{"formula": "IrNiCuAg4", "sg": "Cm", "xc": "r²SCAN", "mean distance from Cu to its 12 nearest neighbours [Å]": 2.704, "mean distance from Ag to its 12 nearest neighbours [Å]": 2.790}